Computed values

We ran DFT-r2SCAN on D03 Fe3Ga [No. 225] and found that its magnetic moment is 7.64 μB per formula unit.
When Al2NbO10Sr2Ta [No. 13] is calculated with DFT-r2SCAN, the magnetic moment is 0.00 μB per formula unit.
When AlCu2Fe2GaTi2 [No. 115] is calculated with DFT-r2SCAN, the magnetic moment is 0.00 μB per formula unit.
When Mg2O7STe [No. 1] is calculated with DFT-r2SCAN, the magnetic moment is 0.00 μB per formula unit.
We ran DFT-r2SCAN on AsMgPd2 [No. 225] and found that its magnetic moment is 0.00 μB per formula unit.
We ran DFT-r2SCAN on BaMn2Sn2 [I4/mmm] and found that its magnetic moment is 0.00 μB per formula unit.
We ran r²SCAN+rVV10 on As2S2Te [No. 166] and found that its magnetic moment is 0.00 μB per formula unit.
We ran DFT-r2SCAN on Cr3IrB3 [Cmcm] and found that its magnetic moment is 0.00 μB per formula unit.
We ran DFT-r2SCAN on Ga3N4Sc [No. 8] and found that its magnetic moment is 0.00 μB per formula unit.
When Ir2S3 [No. 60] is calculated with DFT-r2SCAN, the magnetic moment is 0.00 μB per formula unit.
When SiAsN3 [P21] is calculated with DFT-r2SCAN, the magnetic moment is 0.00 μB per formula unit.
When L21 AlFe2Mn is calculated with revTPSS, the magnetic moment is 0.00 μB per formula unit.
When C7H12 [No. 2] is calculated with HSE06+D3, the magnetic moment is 0.00 μB per formula unit.
We ran DFT-r2SCAN on AlO4Ta [No. 30] and found that its magnetic moment is 0.00 μB per formula unit.
When O15Sr6V5 [No. 1] is calculated with DFT-r2SCAN (remark: another spin order may be lower), the magnetic moment is 6.99 μB per formula unit.
We ran r²SCAN+rVV10 on K2Pb2Se3 [No. 15] and found that its magnetic moment is 0.00 μB per formula unit.
We ran DFT-r2SCAN on BiGa2Sc5 [No. 140] and found that its magnetic moment is 2.01 μB per formula unit.
We ran DFT-r2SCAN on CMn2O4 [No. 70] and found that its magnetic moment is 0.00 μB per formula unit.
We ran optB86b-vdW on Ba8Pt3Cu [R-3m] and found that its magnetic moment is 0.00 μB per formula unit.
We ran DFT-r2SCAN on C2Mo7 [No. 14] and found that its magnetic moment is 0.00 μB per formula unit.
We ran r²SCAN+rVV10 on CNpO5 [No. 44] and found that its magnetic moment is 0.00 μB per formula unit.
When ScCoAl4Si [P4/mmm] is calculated with DFT-PBEsol, the magnetic moment is 0.00 μB per formula unit.
When BaSrFeO4 [Aea2] is calculated with r²SCAN+U, the magnetic moment is 4.00 μB per formula unit.
We ran WC on cubic O3RuSr [No. 221] and found that its magnetic moment is 1.62 μB per formula unit.
We ran DFT-r2SCAN on B3Cr4Re2 [No. 140] and found that its magnetic moment is 0.00 μB per formula unit.
We ran r²SCAN+rVV10 on K2Hf2S5 [C2/c] and found that its magnetic moment is 0.00 μB per formula unit.
When Y6FeSn2 [P-62m] is calculated with PBEsol+SOC, the magnetic moment is 0.32 μB per formula unit.
We ran DFT-PBE on La3Mn4Si4Y [No. 99] (remark: other calculations of this phase find no net moment) and found that its magnetic moment is 7.66 μB per formula unit.
We ran DFT-HSE06 on CuGa2LiO4 [No. 7] and found that its magnetic moment is 0.00 μB per formula unit.
We ran DFT-PBEsol on Fe3GaMg2 [No. 166] (remark: another spin order may be lower) and found that its magnetic moment is 5.92 μB per formula unit.
We ran r²SCAN+rVV10 on wurtzite InSb [P63mc] and found that its magnetic moment is 0.00 μB per formula unit.
When F6IrZn [No. 163] is calculated with DFT-r2SCAN (remark: other calculations of this phase find no net moment), the magnetic moment is 1.00 μB per formula unit.